Crystal  Symmetry  Functional  Average partial charge on rubidium by Bader partitioning [e]  Average partial charge on sodium by Bader partitioning [e]  Average partial charge on copper by Bader partitioning [e]  Average partial charge on oxygen by Bader partitioning [e]  Average partial charge on selenium by Bader partitioning [e]
Rb4NaCuO2Se  P4/mmm  r2SCAN+rVV10  0.76  0.86  0.32  -1.36  -1.50